Calculated properties

| crystal | symmetry | system | theory | remark | result |
|---|---|---|---|---|---|
| Ba2Zn7Ga | P-4m2 | - | r2SCAN meta-GGA | - | plasma frequency ωp 4.29 eV; Fermi velocity vF (rms) 4.82 ×10⁵ m/s; ρ0λ product 14.8 ×10⁻¹⁶ Ω m²; plasma frequency along the direction where it is lowest 3.12 eV; max. plasma freq. 4.77 eV; ρ × λ (best axis) 11.9 ×10⁻¹⁶ Ω m² |
| α-NaFeO2-type SrHfN2 | R-3m | - | r²SCAN with spin–orbit coupling | The undoped crystal's own electrons and holes change the coefficient by 10 μV/K or more up to 10¹⁸ per cm³ at 600 K and up to 10¹⁹ at 900 K, and the second set's often at heavier doping and lower temperature too. Those values, of which some even have their sign reversed, hang on the gap, and on giving electrons and holes the same relaxation time. r2SCAN usually makes a gap too narrow. HSE06 gives these bands a gap of 1.13 eV | undoped electrical conductivity over relaxation time at room temperature 2e-05 ×10¹⁸ per Ω m s; undoped electrical conductivity over relaxation time at 600 K 0.020 ×10¹⁸ per Ω m s; undoped electrical conductivity over relaxation time at 900 K 0.27 ×10¹⁸ per Ω m s |
| AgAs3S5 | C2/m | - | r2SCAN meta-GGA | - | formation energy -0.1 eV per atom |
| AgGaTeSe | I212121 | fluorine interstitial | r²SCAN+rVV10, against HSE06's band edges | - | donor level below the CBM 1.13 eV; acceptor level position above Ev 0.20 eV; depth of the defect's deepest level from the nearer band edge 0.20 eV |
| ZrNb3In2C2 | P3m1 | - | r2SCAN meta-GGA | - | interband ε2 averaged over 800–2500 nm 29 |
| HoWB4 | Pbam | calculated at 300 K | r2SCAN meta-GGA | - | median free path of the heat carriers 250 nm; median group velocity vg of the heat carriers 3.8 km/s; median relaxation time τ of the heat carriers 65 ps |
| Co3Cr4(PO4)6 | P-1 | - | r²SCAN+U | - | modulus of elasticity in shear 73.0 GPa; Young's modulus of elasticity 187 GPa; transverse contraction ratio 0.28; ρ_calc 3.96 g/cm3; bulk modulus (K) 143 GPa; A^U 0.48 |
| Nb2Ru2SbAs | Pm | - | r2SCAN meta-GGA | - | energy separation between the two highest valence bands 0.00 eV |